Computed values

[PBE0] rutile SnO2 [P42/mnm], F on O's site next to N on O's site: binding energy Eb for (F_{O}–N_{O})⁺ formed from F_{O}⁺ + N_{O}⁰ (isolated defects minus complex) = 0.14 eV, binding energy Eb for (F_{O}–N_{O})⁰ formed from F_{O}⁺ + N_{O}⁻ (isolated defects minus complex) = 0.73 eV
[r2SCAN] Ti2CuSi2 (titanium copper silicide) [C2/m], (112)-oriented surface: workfunction = 4.65 eV
[r2SCAN+rVV10] two-layer CrPSe3 slab (remark: this method failed a lab check: work of separation): work of separation = 0.308 J/m²
[HSE06] TlCaSBr [R3m]: computed E_gap = 3.07 eV
[r2SCAN] Sr6Sn2N (strontium tin nitride) [Fm-3m]: C11 = 64.8 GPa, C12 = 14.4 GPa, C44 = 28.6 GPa
[r2SCAN+rVV10] ZnSn2As2 (zinc tin arsenide) [R-3m]: formation enthalpy = -0.05 eV/atom
[r2SCAN shifted to the HSE06 gap + spin-orbit coupling] NaBa2AmO6 (sodium barium americium oxide) [Fm-3m]: E_onset (direct absorption, α = 10/μm) = 4.63 eV, α_dir(589 nm) = 0.00 per μm, ideal solar cell efficiency η (thickness L = 0.5 μm, direct absorption) = 0.1 %
[r2SCAN+SOC] ZrSn3S5BrTe2 [Cm], close pair (remark: doubtful: it includes the strain energy of another functional's geometry): defect–defect interaction energy (negative if attractive) = -0.069 eV
[r2SCAN] Ba(OH)Br [Pnma]: Vzz at the Br nucleus = -3.00 ×10²¹ V/m², bromine electric field gradient (EFG) asymmetry parameter = 0.78, unsigned quadrupole coupling constant (QCC) of Br = 22.4 MHz, maximum bromine nuclear quadrupole resonance (NQR) frequency = 12.3 MHz
[r2SCAN] LaAlO3 [R-3c], Fe migration by the interstitial mechanism, rhombohedral, charge 0 (remark: At the highest saddle the closed shell isn't the lowest electronic state; If the spin changes on the way, to 2 unpaired electrons, the barrier in r2SCAN could be as low as 1.96 eV; If the spin changes on the way, to 2 unpaired electrons, the barrier in HSE06 could be as low as 1.80 eV): migration barrier in all three dimensions = 2.56 eV
[PBEsol] SrY2P (strontium yttrium phosphide) [R-3m], on the lattice of CaY2P: DOS near EF (about ±0.2 eV) = 1.003 states/eV per atom, average electron speed at the Fermi level = 2.273 10⁵ m/s, orientationally averaged unscreened plasma frequency = 2.483 eV, Drude plasma frequency for light polarized in the basal plane = 2.730 eV, ωp ∥ c = 1.897 eV, ρ0λ averaged over transport directions = 22.09 10⁻¹⁶ Ω m²
[r2SCAN+rVV10 shifted to the HSE06 gap] Y3Ag3HfSe8 (yttrium silver hafnium selenide) [R-3m]: computed absorption onset relative to the band gap = 0.46 eV, E_onset (direct absorption, α = 10/μm) = 2.80 eV, α_dir(589 nm) = 0.0089 per μm, ideal solar cell efficiency η (thickness L = 0.5 μm, direct absorption) = 10.0 %
[r2SCAN] Sc6GeTe4S [C2/m]: DOS near EF (about ±0.4 eV) = 0.546 states/eV per atom
[r2SCAN+U] Mn5O8 (manganese oxide) [C2/m], at 300 K: a-axis lattice thermal conductivity of a single 100 nm grain = 6.2 W m-1 K-1, lattice contribution to the thermal conductivity along b within one grain of size 100 nm = 9.2 W m-1 K-1, intragranular κ_lat along the c axis (grain size 100 nm) = 10 W m-1 K-1
[strained cells' levels (r2SCAN, without spin-orbit coupling)] WTe2 (tungsten telluride) [R3m]: deformation potential constant for holes = 4.2 eV
[r2SCAN + spin-orbit coupling] NaP15 (sodium phosphide) [P-1], negative charge carriers (e⁻): 300 K Seebeck coefficient when doped to 1e+18 carriers per cubic centimeter = -562 uV/K, 300 K Seebeck coefficient when doped to 1e+19 carriers per cubic centimeter = -364 uV/K, 300 K Seebeck coefficient when doped to 1e+20 carriers per cubic centimeter = -174 uV/K, 300 K Seebeck coefficient when doped to 1e+21 carriers per cubic centimeter = -43 uV/K